Computed values

Within DFT (r2SCAN), triclinic Ca2InS4 [P-1, No. 2] is found to have a second-order elastic constant C45 of -0.1 GPa, a second-order elastic constant C46 of -0.8 GPa and a second-order elastic constant C56 of 0.3 GPa.

Within DFT (r2SCAN), Ti2TaNb [Cmcm] is found to have a second-order elastic constant C11 of 192 GPa, a second-order elastic constant C12 of 110 GPa, a second-order elastic constant C13 of 108 GPa, a second-order elastic constant C22 of 204 GPa, a second-order elastic constant C23 of 140 GPa and a second-order elastic constant C33 of 201 GPa.

Within DFT (r2SCAN), tetragonal MgPt4Zn2Ge [P4/mmm, No. 123] is found to have a second-order elastic constant C11 of 249 GPa, a second-order elastic constant C12 of 147 GPa, a second-order elastic constant C13 of 145 GPa, a second-order elastic constant C33 of 233 GPa, a second-order elastic constant C44 of 63.3 GPa and a second-order elastic constant C66 of 110 GPa.

cubic antiperovskite Ca3PN was studied in DFT (r2SCAN), where its second-order elastic constant C11 equals 161 GPa, its second-order elastic constant C12 equals 22.4 GPa and its second-order elastic constant C44 equals 51.6 GPa.

Within DFT (r2SCAN), trigonal CaLaAl2Si2 [P-3m1, No. 164] is found to have a second-order elastic constant C11 of 168 GPa, a second-order elastic constant C12 of 53.8 GPa, a second-order elastic constant C13 of 31.8 GPa, a second-order elastic constant C33 of 81.9 GPa, a second-order elastic constant C44 of 49.0 GPa and a second-order elastic constant C14 of -0.7 GPa.

Within DFT (r2SCAN), rhombohedral Mg4PtAu2 [R-3m, No. 166] is found to have a second-order elastic constant C11 of 136 GPa, a second-order elastic constant C12 of 65.8 GPa, a second-order elastic constant C13 of 52.1 GPa, a second-order elastic constant C33 of 133 GPa, a second-order elastic constant C44 of 42.2 GPa and a second-order elastic constant C14 of -4.3 GPa.

Within DFT (r2SCAN), weberite Pb2Sb2O7 [Ima2, No. 46] is found to have a second-order elastic constant C11 of 214 GPa, a second-order elastic constant C12 of 78.1 GPa, a second-order elastic constant C13 of 101 GPa, a second-order elastic constant C22 of 200 GPa, a second-order elastic constant C23 of 63.5 GPa and a second-order elastic constant C33 of 256 GPa.

Within r²SCAN+rVV10, monoclinic C2H2KN5O2 [P2_1/c, No. 14] is found to have a second-order elastic constant C11 of 17.6 GPa, a second-order elastic constant C12 of 18.5 GPa, a second-order elastic constant C13 of 16.4 GPa, a second-order elastic constant C22 of 30.7 GPa, a second-order elastic constant C23 of 20.7 GPa and a second-order elastic constant C33 of 40.5 GPa.

trigonal Pb2(BO3)Br [P321, No. 150] was studied in DFT (r2SCAN), where its second-order elastic constant C11 equals 71.6 GPa, its second-order elastic constant C12 equals 41.7 GPa, its second-order elastic constant C13 equals 15.5 GPa, its second-order elastic constant C33 equals 37.3 GPa, its second-order elastic constant C44 equals 13.3 GPa and its second-order elastic constant C14 equals -0.1 GPa.

Within DFT (r2SCAN), orthorhombic Ba2La2O5 [Pnma, No. 62] is found to have a second-order elastic constant C11 of 123 GPa, a second-order elastic constant C12 of 50.6 GPa, a second-order elastic constant C13 of 55.2 GPa, a second-order elastic constant C22 of 89.4 GPa, a second-order elastic constant C23 of 43.1 GPa and a second-order elastic constant C33 of 105 GPa.

Within r²SCAN+U and HSE06, monoclinic Ba3MgMo2O9 [C2, No. 5] is found to have a second-order elastic constant C11 of 246 GPa, a second-order elastic constant C12 of 80.5 GPa, a second-order elastic constant C13 of 72.0 GPa, a second-order elastic constant C22 of 250 GPa, a second-order elastic constant C23 of 74.4 GPa and a second-order elastic constant C33 of 252 GPa.

monoclinic C5H13ClN2O2 [P2_1, No. 4] was studied in r²SCAN+rVV10, where its second-order elastic constant C46 equals 0.1 GPa.